crystal & symmetry & functional & result \\
\hline
CaCl6RbSb & P312, trigonal & r2SCAN0 & calculated min. direct gap 5.355 eV \\
Ti5C4N & R-3m & DFT (r2SCAN) & σ_abs/V for a small spherical nanoparticle in water at λ = 400–700 nm 11 μm²/μm³; σ_abs/V for a small spherical nanoparticle in water at λ = 700–1350 nm 7.5 μm²/μm³ \\